First-principles data

baddeleyite (zirconia), vacancy–hydrogen defect pair (V_Zr–H_i) by DFT-HSE06 (remark: the host may rearrange around v_Zr–H_i(0)) => metastable transition level above valence band (0/-1) 1.77 eV, metastable transition level below conduction band (0/-1) 3.43 eV
ferroelectric orthorhombic hafnium oxide, substitutional tantalum on the hafnium site (TaHf) by DFT-HSE06 (remark: some electrons of Ta_Hf(-3) may be the host's own) => metastable transition level above valence band (-2/-3) 5.26 eV, metastable transition level below conduction band (-2/-3) 0.82 eV
alpha-quartz silica, hafnium–potassium defect pair (Hf_Si–K_i) by DFT-r2SCAN (remark: the host may rearrange around Hf_Si–K_i(0)) => metastable transition level above valence band (+1/0) 5.84 eV
w-aluminum nitride, boron–carbon defect pair (BAl–CN) by DFT-r2SCAN (remark: B_Al–C_N(+5) has rearranged away from the named sites; B_Al–C_N(+5) may not be converged) => metastable transition level above valence band (+5/+4) 0.06 eV
HfSiO4 (I41/amd), vacancy of Hf next to a vacancy of O by DFT-HSE06 (remark: the host may rearrange around v_Hf–v_O(+2)) => metastable transition level above valence band (+2/+1) 1.29 eV, metastable transition level below conduction band (+2/+1) 5.95 eV
ordered Hf0.5Zr0.5O2 (#7), substitutional strontium on the hafnium site (SrHf), an ordered alloy by PBE0 => metastable transition level above valence band (0/-1) 1.74 eV, metastable transition level above valence band (-1/-2) 1.39 eV
c-boron nitride, silicon–hydrogen defect pair (Si_B–H_i) by DFT-r2SCAN => metastable transition level above valence band (+2/+1) 2.41 eV, metastable transition level above valence band (+1/0) 1.38 eV
α-quartz GeO2 (P3121), F on O's site next to a vacancy of O by DFT-r2SCAN => metastable transition level above valence band (+2/+1) 0.64 eV, metastable transition level above valence band (+1/0) 3.32 eV, metastable transition level above valence band (0/-1) 3.08 eV